DFT results

| crystal | space group | case | method | remark | formation energy from the elements [eV atom⁻¹] |
|---|---|---|---|---|---|
| BaSrCaMg | P4mm | 1 + 1 superlattice | PBEsol | - | -0.02 |
| LaY$_2$Pd$_4$Ga$_2$ | C2/m | - | r2SCAN | - | -0.88 |
| Ta$_2$WNbSe$_8$ | P$\bar{6}$m2 | - | rev-vdW-DF2 | - | -0.75 |
| RbH2PO3 | P21/c | - | r2SCAN | - | -1.75 |
| hexagonal FeGe | P6/mmm | - | r2SCAN | - | 0.01 |
| NiSnPd$_3$Al | P$\bar{6}$m2 | - | LDA | doubtful: it includes the strain energy of another functional's geometry | -0.52 |
| K$_2$Ge$_2$TaNbO$_{10}$ | P$\bar{1}$ | - | r2SCAN | - | -2.45 |
| Cs$_2$PtSb$_2$ | Cmcm | - | r2SCAN | - | -0.63 |
| PtNi$_6$Cu | P4/mmm | - | HSE06 | - | -0.12 |
| AgGaSnSiP$_4$ | P$\bar{4}$2c | - | r2SCAN | - | -0.21 |
| Nb$_2$CoAl$_4$ | Cm | spins ferromagnetic | r2SCAN | - | -0.26 |
| SrCdZn2Si2 | P-3m1 | - | BEEF-vdW | - | -0.09 |
| Mn$_2$Ga$_3$ | P$\bar{3}$m1 | - | r2SCAN | - | -0.15 |
| Mo2CoNi | Pmm2 | - | r2SCAN | - | 0.09 |
| CsCl-type AgLa | - | - | PBEsol | - | -0.23 |
| Ir$_4$CuAl$_5$ | P4/mmm | - | HSE06 | doubtful: it includes the strain energy of another functional's geometry | -0.98 |